First-principles data

Ti6InGa [P-6m2] | r2SCAN meta-GGA | plasma frequency: 1.74 eV | root mean square (RMS) electron velocity on the Fermi surface: 2.08 ×10⁵ m/s | ρλ: 36.6 ×10⁻¹⁶ Ω m² | minimum unscreened plasma frequency: 1.65 eV | largest principal plasma frequency: 1.91 eV | product of resistivity and electron mean free path along the most favourable axis: 30.7 ×10⁻¹⁶ Ω m²
TcOs [P-6m2] | r2SCAN meta-GGA | plasma frequency: 7.80 eV | root mean square (RMS) electron velocity on the Fermi surface: 6.85 ×10⁵ m/s | ρλ: 5.67 ×10⁻¹⁶ Ω m² | minimum unscreened plasma frequency: 7.49 eV | largest principal plasma frequency: 8.40 eV | product of resistivity and electron mean free path along the most favourable axis: 4.86 ×10⁻¹⁶ Ω m²
Li2Fe3PtO8 [R-3m] | r2SCAN+U | plasma frequency: 1.48 eV | root mean square (RMS) electron velocity on the Fermi surface: 2.14 ×10⁵ m/s | ρλ: 51.0 ×10⁻¹⁶ Ω m² | minimum unscreened plasma frequency: 1.45 eV | largest principal plasma frequency: 1.49 eV | product of resistivity and electron mean free path along the most favourable axis: 49.0 ×10⁻¹⁶ Ω m²
Au6ZnSb [P4/mmm] | r2SCAN meta-GGA | plasma frequency: 5.85 eV | root mean square (RMS) electron velocity on the Fermi surface: 8.31 ×10⁵ m/s | ρλ: 12.8 ×10⁻¹⁶ Ω m² | minimum unscreened plasma frequency: 5.43 eV | largest principal plasma frequency: 6.05 eV | product of resistivity and electron mean free path along the most favourable axis: 12.1 ×10⁻¹⁶ Ω m²
CaLaPt2 [Fm-3m] | r2SCAN meta-GGA | plasma frequency: 5.44 eV | root mean square (RMS) electron velocity on the Fermi surface: 7.47 ×10⁵ m/s | ρλ: 12.7 ×10⁻¹⁶ Ω m²
V6Ga5 [P63/mmc] | r2SCAN meta-GGA | plasma frequency: 1.72 eV | root mean square (RMS) electron velocity on the Fermi surface: 1.80 ×10⁵ m/s | ρλ: 31.7 ×10⁻¹⁶ Ω m² | minimum unscreened plasma frequency: 1.65 eV | largest principal plasma frequency: 1.85 eV | product of resistivity and electron mean free path along the most favourable axis: 28.2 ×10⁻¹⁶ Ω m²
LaMg4 [I4/m] | r2SCAN meta-GGA | plasma frequency: 3.08 eV | root mean square (RMS) electron velocity on the Fermi surface: 4.46 ×10⁵ m/s | ρλ: 25.3 ×10⁻¹⁶ Ω m² | minimum unscreened plasma frequency: 2.94 eV | largest principal plasma frequency: 3.36 eV | product of resistivity and electron mean free path along the most favourable axis: 22.4 ×10⁻¹⁶ Ω m²
MoPdPt [Pmmn] | r2SCAN meta-GGA | plasma frequency: 5.43 eV | root mean square (RMS) electron velocity on the Fermi surface: 5.02 ×10⁵ m/s | ρλ: 9.05 ×10⁻¹⁶ Ω m² | minimum unscreened plasma frequency: 3.95 eV | largest principal plasma frequency: 6.99 eV | product of resistivity and electron mean free path along the most favourable axis: 5.74 ×10⁻¹⁶ Ω m²
Y2Sc3Sb2 [C2/m] | r2SCAN+rVV10 | plasma frequency: 1.59 eV | root mean square (RMS) electron velocity on the Fermi surface: 2.15 ×10⁵ m/s | ρλ: 44.7 ×10⁻¹⁶ Ω m² | minimum unscreened plasma frequency: 0.86 eV | largest principal plasma frequency: 2.24 eV | product of resistivity and electron mean free path along the most favourable axis: 23.6 ×10⁻¹⁶ Ω m²
Ta4SiP [P4/mcc] | r2SCAN meta-GGA | plasma frequency: 3.82 eV | root mean square (RMS) electron velocity on the Fermi surface: 3.77 ×10⁵ m/s | ρλ: 15.3 ×10⁻¹⁶ Ω m² | minimum unscreened plasma frequency: 3.73 eV | largest principal plasma frequency: 3.99 eV | product of resistivity and electron mean free path along the most favourable axis: 14.5 ×10⁻¹⁶ Ω m²
MnRuPtZn [F-43m] | r2SCAN meta-GGA | plasma frequency: 3.40 eV | root mean square (RMS) electron velocity on the Fermi surface: 3.33 ×10⁵ m/s | ρλ: 15.2 ×10⁻¹⁶ Ω m²
LaPdAl4 [Pmma] | r2SCAN meta-GGA | plasma frequency: 2.97 eV | root mean square (RMS) electron velocity on the Fermi surface: 3.82 ×10⁵ m/s | ρλ: 23.1 ×10⁻¹⁶ Ω m² | minimum unscreened plasma frequency: 2.59 eV | largest principal plasma frequency: 3.19 eV | product of resistivity and electron mean free path along the most favourable axis: 18.5 ×10⁻¹⁶ Ω m²
Ca4LaTe5 [I4/mmm] | r2SCAN+rVV10 | plasma frequency: 2.19 eV | root mean square (RMS) electron velocity on the Fermi surface: 5.60 ×10⁵ m/s | ρλ: 59.8 ×10⁻¹⁶ Ω m² | minimum unscreened plasma frequency: 0.70 eV | largest principal plasma frequency: 2.64 eV | product of resistivity and electron mean free path along the most favourable axis: 42.0 ×10⁻¹⁶ Ω m²
Sc6SbAs3S2 [C2/m] | r2SCAN meta-GGA | plasma frequency: 3.89 eV | root mean square (RMS) electron velocity on the Fermi surface: 6.22 ×10⁵ m/s | ρλ: 20.9 ×10⁻¹⁶ Ω m² | minimum unscreened plasma frequency: 3.76 eV | largest principal plasma frequency: 4.01 eV | product of resistivity and electron mean free path along the most favourable axis: 20.0 ×10⁻¹⁶ Ω m²
Fe4CoSiB2 [I4/mcm] | r2SCAN meta-GGA | plasma frequency: 3.83 eV | root mean square (RMS) electron velocity on the Fermi surface: 2.82 ×10⁵ m/s | ρλ: 12.3 ×10⁻¹⁶ Ω m² | minimum unscreened plasma frequency: 3.78 eV | largest principal plasma frequency: 3.94 eV | product of resistivity and electron mean free path along the most favourable axis: 11.1 ×10⁻¹⁶ Ω m²
K4ThPu3Se8 [R-3m] | r2SCAN+rVV10 | plasma frequency: 0.32 eV | root mean square (RMS) electron velocity on the Fermi surface: 0.40 ×10⁵ m/s | ρλ: 236 ×10⁻¹⁶ Ω m² | minimum unscreened plasma frequency: 0.12 eV | largest principal plasma frequency: 0.38 eV | product of resistivity and electron mean free path along the most favourable axis: 168 ×10⁻¹⁶ Ω m²
Pt5CuSi [P4/mmm] | r2SCAN meta-GGA | plasma frequency: 5.89 eV | root mean square (RMS) electron velocity on the Fermi surface: 5.19 ×10⁵ m/s | ρλ: 8.24 ×10⁻¹⁶ Ω m² | minimum unscreened plasma frequency: 5.86 eV | largest principal plasma frequency: 5.90 eV | product of resistivity and electron mean free path along the most favourable axis: 7.52 ×10⁻¹⁶ Ω m²
SrHf4Se8 [R-3m] | r2SCAN+rVV10 | plasma frequency: 2.99 eV | root mean square (RMS) electron velocity on the Fermi surface: 5.43 ×10⁵ m/s | ρλ: 30.6 ×10⁻¹⁶ Ω m² | minimum unscreened plasma frequency: 1.00 eV | largest principal plasma frequency: 3.60 eV | product of resistivity and electron mean free path along the most favourable axis: 21.3 ×10⁻¹⁶ Ω m²
SbAs2P [P4mm] | r2SCAN meta-GGA | plasma frequency: 2.78 eV | root mean square (RMS) electron velocity on the Fermi surface: 7.68 ×10⁵ m/s | ρλ: 54.4 ×10⁻¹⁶ Ω m² | minimum unscreened plasma frequency: 0.97 eV | largest principal plasma frequency: 3.33 eV | product of resistivity and electron mean free path along the most favourable axis: 38.9 ×10⁻¹⁶ Ω m²
TiTaWRh [P4mm] | r2SCAN meta-GGA | plasma frequency: 3.43 eV | root mean square (RMS) electron velocity on the Fermi surface: 3.46 ×10⁵ m/s | ρλ: 16.8 ×10⁻¹⁶ Ω m² | minimum unscreened plasma frequency: 2.30 eV | largest principal plasma frequency: 3.87 eV | product of resistivity and electron mean free path along the most favourable axis: 13.2 ×10⁻¹⁶ Ω m²
CaRh2GaSn [P4/nmm] | r2SCAN meta-GGA | plasma frequency: 3.80 eV | root mean square (RMS) electron velocity on the Fermi surface: 4.81 ×10⁵ m/s | ρλ: 17.2 ×10⁻¹⁶ Ω m² | minimum unscreened plasma frequency: 3.23 eV | largest principal plasma frequency: 4.06 eV | product of resistivity and electron mean free path along the most favourable axis: 15.2 ×10⁻¹⁶ Ω m²
LaAuGa [P-6m2] | r2SCAN meta-GGA | plasma frequency: 2.95 eV | root mean square (RMS) electron velocity on the Fermi surface: 4.00 ×10⁵ m/s | ρλ: 26.7 ×10⁻¹⁶ Ω m² | minimum unscreened plasma frequency: 2.87 eV | largest principal plasma frequency: 2.99 eV | product of resistivity and electron mean free path along the most favourable axis: 22.2 ×10⁻¹⁶ Ω m²
PtInGa2 [Cmcm] | r2SCAN meta-GGA | plasma frequency: 5.49 eV | root mean square (RMS) electron velocity on the Fermi surface: 9.20 ×10⁵ m/s | ρλ: 15.8 ×10⁻¹⁶ Ω m² | minimum unscreened plasma frequency: 4.87 eV | largest principal plasma frequency: 6.14 eV | product of resistivity and electron mean free path along the most favourable axis: 12.9 ×10⁻¹⁶ Ω m²
LaCu2AsN [Cmcm] | r2SCAN meta-GGA | plasma frequency: 3.49 eV | root mean square (RMS) electron velocity on the Fermi surface: 4.84 ×10⁵ m/s | ρλ: 20.9 ×10⁻¹⁶ Ω m² | minimum unscreened plasma frequency: 3.11 eV | largest principal plasma frequency: 4.07 eV | product of resistivity and electron mean free path along the most favourable axis: 15.1 ×10⁻¹⁶ Ω m²